First-principles data

Q: What does r²SCAN give for Cu3ZnSi (R-3m)?
A: The reflectance at 450 nm is 63 %, the reflectance at 550 nm is 67 %, the reflectance at 633 nm is 74 % and the reflectance at 650 nm is 75 %.

Task: estimate the r²SCAN result for HfPt2Cu (Pmmn).
Answer: reflectance at 450 nm 51 %, reflectance at 550 nm 53 %, reflectance at 633 nm 56 % and reflectance at 650 nm 56 %

Q: What does r²SCAN give for LaYPd4Si4 (P4/mmm)?
A: The reflectance at 450 nm is 40 %, the reflectance at 550 nm is 46 %, the reflectance at 633 nm is 56 % and the reflectance at 650 nm is 58 %.

Task: estimate the r²SCAN result for Sc2Fe3Al (P63/mmc).
Answer: reflectance at 450 nm 54 %, reflectance at 550 nm 54 %, reflectance at 633 nm 57 % and reflectance at 650 nm 58 %

Q: What does r²SCAN give for YNi4Pt (F-43m)?
A: The reflectance at 450 nm is 61 %, the reflectance at 550 nm is 61 %, the reflectance at 633 nm is 62 % and the reflectance at 650 nm is 63 %.

Q: What does r²SCAN give for CuGaAl6 (P4/mmm)?
A: The reflectance at 450 nm is 85 %, the reflectance at 550 nm is 84 %, the reflectance at 633 nm is 82 % and the reflectance at 650 nm is 81 %.

Task: estimate the r²SCAN result for RhIrGe2 (P2_1/m).
Answer: reflectance at 450 nm 47 %, reflectance at 550 nm 45 %, reflectance at 633 nm 46 % and reflectance at 650 nm 46 %

Q: What does r²SCAN give for Ag5Au (P-62m)?
A: The reflectance at 450 nm is 79 %, the reflectance at 550 nm is 90 %, the reflectance at 633 nm is 92 % and the reflectance at 650 nm is 92 %.

Q: What does r²SCAN give for Sr2CaGa (P4/mmm)?
A: The reflectance at 450 nm is 49 %, the reflectance at 550 nm is 60 %, the reflectance at 633 nm is 73 % and the reflectance at 650 nm is 74 %.

Task: estimate the r²SCAN result for ZrRu4Ga3 (R-3m).
Answer: reflectance at 450 nm 46 %, reflectance at 550 nm 48 %, reflectance at 633 nm 46 % and reflectance at 650 nm 46 %

Task: estimate the r²SCAN result for Sr2Mg (P4/mmm).
Answer: reflectance at 450 nm 58 %, reflectance at 550 nm 46 %, reflectance at 633 nm 65 % and reflectance at 650 nm 69 %

Task: estimate the r²SCAN result for Pu2C3-type Y2C3.
Answer: reflectance at 450 nm 27 %, reflectance at 550 nm 63 %, reflectance at 633 nm 67 % and reflectance at 650 nm 69 %

Task: estimate the r²SCAN result for Nb2Pd2Pt (Immm).
Answer: reflectance at 450 nm 53 %, reflectance at 550 nm 54 %, reflectance at 633 nm 56 % and reflectance at 650 nm 56 %

Q: What does r²SCAN give for LaPtP (P6_3/mmc)?
A: The reflectance at 450 nm is 35 %, the reflectance at 550 nm is 36 %, the reflectance at 633 nm is 36 % and the reflectance at 650 nm is 37 %.

Task: estimate the r²SCAN result for Ti4NiSi (P4/mcc).
Answer: reflectance at 450 nm 51 %, reflectance at 550 nm 50 %, reflectance at 633 nm 56 % and reflectance at 650 nm 56 %

Task: estimate the r²SCAN result for Mg6NiRh2 (P4_2/mnm).
Answer: reflectance at 450 nm 49 %, reflectance at 550 nm 52 %, reflectance at 633 nm 55 % and reflectance at 650 nm 56 %

Q: What does r²SCAN give for Sc2Ru5SnB2 (P4/mbm)?
A: The reflectance at 450 nm is 45 %, the reflectance at 550 nm is 39 %, the reflectance at 633 nm is 39 % and the reflectance at 650 nm is 40 %.

Q: What does r²SCAN give for Cu3Au2 (C2/m)?
A: The reflectance at 450 nm is 53 %, the reflectance at 550 nm is 63 %, the reflectance at 633 nm is 69 % and the reflectance at 650 nm is 70 %.

Task: estimate the r2SCAN+rVV10 result for PdTe2Se4 (Cmmm).
Answer: reflectance at 450 nm 71 %, reflectance at 550 nm 73 %, reflectance at 633 nm 77 % and reflectance at 650 nm 77 %

Q: What does r²SCAN give for Ti2Mo (Pnma)?
A: The reflectance at 450 nm is 57 %, the reflectance at 550 nm is 57 %, the reflectance at 633 nm is 60 % and the reflectance at 650 nm is 60 %.

Task: estimate the r²SCAN result for CuAg2Zn5 (I4/mmm).
Answer: reflectance at 450 nm 64 %, reflectance at 550 nm 65 %, reflectance at 633 nm 71 % and reflectance at 650 nm 72 %

Task: estimate the r²SCAN result for Ta3SnB2 (P63/mmc).
Answer: reflectance at 450 nm 47 %, reflectance at 550 nm 50 %, reflectance at 633 nm 51 % and reflectance at 650 nm 51 %

Q: What does r²SCAN give for SrCa3Pd (Amm2)?
A: The reflectance at 450 nm is 50 %, the reflectance at 550 nm is 65 %, the reflectance at 633 nm is 73 % and the reflectance at 650 nm is 73 %.

Q: What does r²SCAN give for FeZn3 (P6_3/mmc)?
A: The reflectance at 450 nm is 50 %, the reflectance at 550 nm is 55 %, the reflectance at 633 nm is 56 % and the reflectance at 650 nm is 56 %.

Q: What does r²SCAN give for SrAl3Si (I4mm)?
A: The reflectance at 450 nm is 58 %, the reflectance at 550 nm is 59 %, the reflectance at 633 nm is 55 % and the reflectance at 650 nm is 55 %.

Task: estimate the r2SCAN+U result for SrAg3Ni4O12 (Im-3).
Answer: reflectance at 450 nm 33 %, reflectance at 550 nm 32 %, reflectance at 633 nm 28 % and reflectance at 650 nm 27 %

Q: What does r²SCAN give for TmFe2Ge2 (I4/mmm)?
A: The reflectance at 450 nm is 41 %, the reflectance at 550 nm is 47 %, the reflectance at 633 nm is 52 % and the reflectance at 650 nm is 53 %.

Q: What does r²SCAN give for Ba2Au5Ga5 (Amm2)?
A: The reflectance at 450 nm is 57 %, the reflectance at 550 nm is 61 %, the reflectance at 633 nm is 59 % and the reflectance at 650 nm is 59 %.

Q: What does r²SCAN give for Ti6Ge2Si (P-62m)?
A: The reflectance at 450 nm is 44 %, the reflectance at 550 nm is 44 %, the reflectance at 633 nm is 55 % and the reflectance at 650 nm is 57 %.

Q: What does r²SCAN give for CoIrSn4 (P4/mmm)?
A: The reflectance at 450 nm is 47 %, the reflectance at 550 nm is 51 %, the reflectance at 633 nm is 49 % and the reflectance at 650 nm is 49 %.

Task: estimate the r²SCAN result for MgAu8Ge2 (C2/m).
Answer: reflectance at 450 nm 66 %, reflectance at 550 nm 72 %, reflectance at 633 nm 75 % and reflectance at 650 nm 75 %

Task: estimate the r²SCAN result for CaCu2Al9 (I41/amd).
Answer: reflectance at 450 nm 75 %, reflectance at 550 nm 77 %, reflectance at 633 nm 79 % and reflectance at 650 nm 80 %